Crystal, Space group, Functional, Remark, Result
TmNi4In, F-43m, r2SCAN, -, average QTAIM charge of Tm 1.51 e; average QTAIM charge of Ni -0.44 e; average QTAIM charge of In 0.26 e
CoNi8Ir2, C2/m, r2SCAN, -, "Drude plasma energy ħΩ_p 4.10 eV; root-mean-square Fermi velocity 2.70 ×10⁵ m/s; interconnect figure of merit ρλ 9.76 ×10⁻¹⁶ Ω m²; plasma frequency along the direction where it is lowest 3.60 eV; ωp,max 4.39 eV; ρ0λ along the best axis 8.00 ×10⁻¹⁶ Ω m²"
Na2Al2Sb3, P2_1/c, r2SCAN+rVV10, -, ΔE_hull 1 meV per atom; cohesive energy per atom 2.98 eV/atom; density ρ 3.97 g/cm3; E_form (SOC) -0.386 eV/atom
barium indate (Ba2In2O5), C2/c, r2SCAN, -, Ba 5p electron count per atom (filled states) 5.9; band center ε_5p − E_VBM of occupied Ba states -10.78 eV; In 5s electron count per atom (filled states) 0.6; band center ε_5s − E_VBM of occupied In states -5.00 eV; In 5p electron count per atom (filled states) 0.8; band center ε_5p − E_VBM of occupied In states -2.86 eV
ordered YTe0.75S0.25, R-3m, r2SCAN+rVV10, -, reflectance at 450 nm 18 %; reflectance at 550 nm 26 %; reflectance at 633 nm 52 %; reflectance at 650 nm 57 %
R-3c Ti2O3(0001) on P63/mmc Li3P(10-10), -, r2SCAN+rVV10 with HSE06 band edges, this method failed a lab check: a barrier's change between two metals on one substrate, n-type SBH -0.40 eV; p-type SBH 1.69 eV
Ag4Zn4In, I4/mmm, r2SCAN, -, Ag 4d electron count per atom (filled states) 9.8; occupied Ag 4d band centre relative to EF -5.34 eV; Zn 3d electron count per atom (filled states) 10; occupied Zn 3d band centre relative to EF -7.91 eV; In 5s electron count per atom (filled states) 1.5; occupied In 5s band centre relative to EF -6.20 eV
TiNiSi2, P4/nmm, r2SCAN, -, ΔHf -0.6 eV/atom